First-principles data

Al3CoFe4O12 (R3, rhombohedral) was studied in r²SCAN+U, where its total magnetic moment equals 0.00 μB/formula unit.
As2Sc5Se2 (Cmce, orthorhombic) was studied in r2SCAN meta-GGA, where its total magnetic moment equals 0.00 μB/formula unit.
MgMn4O9 (P4/n, tetragonal) was studied in r2SCAN meta-GGA (remark: another spin order may be lower), where its total magnetic moment equals 12.00 μB/formula unit.
Al2B6Mg6O5 (R-3m, rhombohedral) was studied in GGA-PBE, where its total magnetic moment equals 0.00 μB/formula unit.